Simulation summary

Calculations on orthorhombic CaAlAs in Pnma with DFT-r2SCAN yield a reflectivity for light of wavelength 450 nm of 43 %, a reflectivity for light of wavelength 550 nm of 39 %, a reflectivity for light of wavelength 633 nm of 38 % and a reflectivity for light of wavelength 650 nm of 38 %.